cubic double perovskite Ba₂MgWO₆; r2SCAN meta-GGA; density ρ: 7.21 g cm⁻³; energy above the convex hull of competing phases: -54 meV/atom; crystal binding energy relative to isolated atoms: 6.08 eV/atom
B1 ScSe, dilute Rh impurity; r2SCAN meta-GGA (remark: it replaces Se); dissolution energy at saturation: 0.14 eV; volume change of the host lattice: 4.8 Å³ per solute atom
RuAsP (Pmn2₁); r2SCAN + spin-orbit coupling (remark: The undoped crystal's own electrons and holes change the coefficient by 10 μV/K or more up to 10¹⁹ per cm³ at 600 K and up to 10²⁰ at 900 K, and the second set's often at heavier doping and lower temperature too. Those values hang on the gap, and on giving electrons and holes the same relaxation time. r2SCAN usually makes a gap too narrow. HSE06 gives these bands a gap of 0.95 eV); intrinsic thermopower at 300 K: -78 uV/K; intrinsic thermopower at 600 K: -16 uV/K; intrinsic thermopower at 900 K: -11 uV/K
K₂Cr(CO₃)(PO₄) (P2₁/m); r2SCAN+U; Bader partial charge averaged over K sites: 0.88 e; Bader partial charge averaged over Cr sites: 1.93 e; Bader partial charge averaged over C sites: 2.37 e; Bader partial charge averaged over P sites: 3.87 e; Bader partial charge averaged over O sites: -1.42 e
CaLaNi₂Ga₄ (Amm2); r2SCAN meta-GGA; interband part of Im ε(ω) at a photon energy of 3 eV: 13; interband part of Im ε(ω) at a photon energy of 5 eV: 8.1
Ti₈In₂Sb (C2/m); r2SCAN meta-GGA; number of electrons in occupied 3d states per Ti atom: 2.9; normalized first moment of the occupied Ti 3d projected density of states about EF: -1.30 eV; number of electrons in occupied 5s states per In atom: 1.2; normalized first moment of the occupied In 5s projected density of states about EF: -6.24 eV; number of electrons in occupied 5p states per In atom: 2.6; normalized first moment of the occupied In 5p projected density of states about EF: -2.68 eV
TiPt2S5Se (P3m1), -1% biaxial strain in the (0001) plane; M06-SX; calculated band gap: 0.67 eV
Na₂CeSb₂S₆ (C2/m); r2SCAN+rVV10; convex hull distance ΔE_hull: 65 meV/atom; crystal binding energy relative to isolated atoms: 3.88 eV/atom; density ρ: 3.80 g cm⁻³; DFT+SOC formation energy: -1.085 eV/atom
Nb4CAs3 (P63/mmc), (20-27) surface; r2SCAN meta-GGA; surface formation energy: 2.12 J/m^2
GeO₂ (C2/m); HSE06 hybrid DFT; formation energy from the elements: -1.65 eV/atom; vs expt.: GeO2 (phase not stated): formation enthalpy -580 kJ/mol (298 K)
SnO₂ (Ibam), at a pressure of 6 GPa; r2SCAN+D3(BJ); lowest zone-center optical phonon frequency (negative if imaginary): 94.44 cm^-1
EuNi9In2 (P4/mbm); r2SCAN meta-GGA; magnetic moment: 0.00 μB per atom